Calculated properties

Crystal	Space group	Case	Functional	Superconducting temperature by isotropic Eliashberg theory with spin-orbit coupling [K]	Superconducting gap with spin-orbit coupling [meV]
Pb3Bi	Pm-3m	mu star: 0.09	isotropic Eliashberg theory in PBEsol with spin-orbit coupling	8.9	1.91